Calculated properties

[r2SCAN] TlGaSb2O8 (Cmmm), 121Sb Mössbauer spectrum: Sb isomer shift relative to InSb = 7.91 mm/s, Sb Mössbauer quadrupole coupling constant e²qQ = -4.74 mm/s, principal component of the electric field gradient at the antimony site = 10.8 ×10²¹ V/m², (Vxx − Vyy)/Vzz at the Sb site = 0.65
[r2SCAN] PbSb2O6-type CaSb2O6 (P-31m), 121Sb Mössbauer resonance: Sb isomer shift relative to InSb = 8.04 mm/s, Sb Mössbauer quadrupole coupling constant e²qQ = -2.15 mm/s, principal component of the electric field gradient at the antimony site = 4.90 ×10²¹ V/m², (Vxx − Vyy)/Vzz at the Sb site = 0.00
[r2SCAN+rVV10] KFr2SbI6 (Fm-3m), 121Sb Mössbauer resonance: Sb isomer shift relative to InSb = -8.75 mm/s, Sb Mössbauer quadrupole coupling constant e²qQ = 0.00 mm/s
[r2SCAN] SnSbF5 (Cc), 121Sb Mössbauer spectrum: Sb isomer shift relative to InSb = -6.92 mm/s, Sb Mössbauer quadrupole coupling constant e²qQ = 16.89 mm/s, principal component of the electric field gradient at the antimony site = -38.5 ×10²¹ V/m², (Vxx − Vyy)/Vzz at the Sb site = 0.26
[r2SCAN+rVV10] Y6SbTe5 (C2/m), 121Sb Mössbauer resonance: Sb isomer shift relative to InSb = 1.82 mm/s, Sb Mössbauer quadrupole coupling constant e²qQ = -0.24 mm/s, principal component of the electric field gradient at the antimony site = 0.55 ×10²¹ V/m², (Vxx − Vyy)/Vzz at the Sb site = 0.63
[r2SCAN] MgPd7Sb2As2 (I4/mmm), 121Sb Mössbauer spectrum: Sb isomer shift relative to InSb = -1.62 mm/s, Sb Mössbauer quadrupole coupling constant e²qQ = 3.37 mm/s, principal component of the electric field gradient at the antimony site = -7.68 ×10²¹ V/m², (Vxx − Vyy)/Vzz at the Sb site = 0.00
[r2SCAN] Cu2BaSb2 (C2/m), 121Sb Mössbauer resonance: Sb isomer shift relative to InSb = 0.14 mm/s, Sb Mössbauer quadrupole coupling constant e²qQ = -11.42 mm/s, principal component of the electric field gradient at the antimony site = 26.1 ×10²¹ V/m², (Vxx − Vyy)/Vzz at the Sb site = 0.24
[r2SCAN] Mn2Cm3Sb3O14 (R-3m), 121Sb Mössbauer resonance: Sb isomer shift relative to InSb = 7.93 mm/s, Sb Mössbauer quadrupole coupling constant e²qQ = 6.26 mm/s, principal component of the electric field gradient at the antimony site = -14.3 ×10²¹ V/m², (Vxx − Vyy)/Vzz at the Sb site = 0.09
[r2SCAN] SnHf5Sb2 (I4/mcm), 121Sb Mössbauer resonance: Sb isomer shift relative to InSb = 2.47 mm/s, Sb Mössbauer quadrupole coupling constant e²qQ = -6.85 mm/s, principal component of the electric field gradient at the antimony site = 15.6 ×10²¹ V/m², (Vxx − Vyy)/Vzz at the Sb site = 0.39
[r2SCAN+rVV10] Bi2Au2PdSb2 (C2/m), 121Sb Mössbauer resonance: Sb isomer shift relative to InSb = -2.14 mm/s, Sb Mössbauer quadrupole coupling constant e²qQ = -0.78 mm/s, principal component of the electric field gradient at the antimony site = 1.78 ×10²¹ V/m², (Vxx − Vyy)/Vzz at the Sb site = 0.10
[r2SCAN+rVV10] Bi3La6SbTe2 (C2/m), 121Sb Mössbauer resonance: Sb isomer shift relative to InSb = 1.13 mm/s, Sb Mössbauer quadrupole coupling constant e²qQ = -0.64 mm/s, principal component of the electric field gradient at the antimony site = 1.46 ×10²¹ V/m², (Vxx − Vyy)/Vzz at the Sb site = 0.82
[r2SCAN] Pt9MnSb2 (P4/mmm), 121Sb Mössbauer resonance: Sb isomer shift relative to InSb = 0.58 mm/s, Sb Mössbauer quadrupole coupling constant e²qQ = -0.84 mm/s, principal component of the electric field gradient at the antimony site = 1.92 ×10²¹ V/m², (Vxx − Vyy)/Vzz at the Sb site = 0.00